Computed values

1. NiCuBe<sub>2</sub> (space group Fm-3m): r²SCAN resistivity at 300 K of a square wire 8 nm wide in r2SCAN 12.2 μΩ cm
2. BaTl<sub>2</sub> (space group P6<sub>3</sub>/mmc): r²SCAN resistivity at 300 K of a square wire 8 nm wide in r2SCAN 130.0 μΩ cm
3. LaCuGa<sub>3</sub> (space group I4mm): r²SCAN resistivity at 300 K of a square wire 8 nm wide in r2SCAN 39.9 μΩ cm
4. TiCuGaSi (space group Pmmm): r²SCAN resistivity at 300 K of a square wire 8 nm wide in r2SCAN 20.3 μΩ cm
5. Lu<sub>3</sub>Si<sub>3</sub>B<sub>2</sub>H (space group P-62m): r²SCAN resistivity at 300 K of a square wire 8 nm wide in r2SCAN 55.1 μΩ cm
6. LiRhAl<sub>2</sub> (space group Fm-3m): r²SCAN resistivity at 300 K of a square wire 8 nm wide in r2SCAN 19.4 μΩ cm
7. La<sub>3</sub>InI<sub>3</sub> (space group Pm-3m): r²SCAN resistivity at 300 K of a square wire 8 nm wide in r2SCAN 104.3 μΩ cm
8. Pd<sub>2</sub>Ga<sub>3</sub> (space group P-3m1): r²SCAN resistivity at 300 K of a square wire 8 nm wide in r2SCAN 28.8 μΩ cm
9. LiPt<sub>2</sub>Cu<sub>2</sub> (space group R-3m): r²SCAN resistivity at 300 K of a square wire 8 nm wide in r2SCAN 7.7 μΩ cm
10. LiRuAl2 (space group Fm-3m): r²SCAN resistivity at 300 K of a square wire 8 nm wide in r2SCAN 23.5 μΩ cm
11. ScIr<sub>3</sub>B (space group Pm-3m): r²SCAN resistivity at 300 K of a square wire 8 nm wide in r2SCAN 47.2 μΩ cm
12. tetragonal LaC<sub>2</sub> (space group I4/mmm): r²SCAN resistivity at 300 K of a square wire 8 nm wide in r2SCAN 21.5 μΩ cm
13. Ti3N2 (space group Immm): r²SCAN resistivity at 300 K of a square wire 8 nm wide in r2SCAN 21.9 μΩ cm
14. ThGa<sub>2</sub> (space group I4<sub>1</sub>/amd): r²SCAN resistivity at 300 K of a square wire 8 nm wide in r2SCAN 123.2 μΩ cm
15. ScZnSn (space group P6<sub>3</sub>/mmc): r²SCAN resistivity at 300 K of a square wire 8 nm wide in r2SCAN 68.1 μΩ cm
16. CaYCdTl (space group F-43m): r²SCAN resistivity at 300 K of a square wire 8 nm wide in r2SCAN 34.9 μΩ cm
17. Zr<sub>4</sub>BN<sub>3</sub> (space group Pm-3m): r²SCAN resistivity at 300 K of a square wire 8 nm wide in r2SCAN 35.5 μΩ cm
18. NaCaCu<sub>2</sub>Sb<sub>2</sub> (space group P-3m1): r²SCAN resistivity at 300 K of a square wire 8 nm wide in r2SCAN 21.8 μΩ cm
19. Pd<sub>3</sub>In (space group Pm-3m): r²SCAN resistivity at 300 K of a square wire 8 nm wide in r2SCAN 24.2 μΩ cm
20. CaNiCu4 (space group P-6m2): r²SCAN resistivity at 300 K of a square wire 8 nm wide in r2SCAN 19.0 μΩ cm